DFT results

formula & theory & remark & threshold shift [V] & added thickness [Å] & energy per cation from its crystalline oxide [eV] \\
\hline
amorphous SiO2–HfO2 dielectric stack incorporating a layer of Ra–Ca–O with cation fractions of 75% Ra and 25% Ca & DFT-r2SCAN & a learned potential made the glass & -1.31 & 3.30 & -1.09 \\